## CsCl-type LuCd
PBEsol with the coupling to phonons results
electronic heat capacity coefficient γ_el: 4.48 mJ/(mol K²)

## Heusler ScPd2In [Fm-3m]
PBEsol with the coupling to phonons results
electronic heat capacity coefficient γ_el: 6.93 mJ/(mol K²)

## Sr2Pd2Cd [Immm]
PBEsol with the coupling to phonons results
electronic heat capacity coefficient γ_el: 6.56 mJ/(mol K²)

## LaBe2Si2 [I4/mmm]
PBEsol with the coupling to phonons results
electronic heat capacity coefficient γ_el: 8.12 mJ/(mol K²)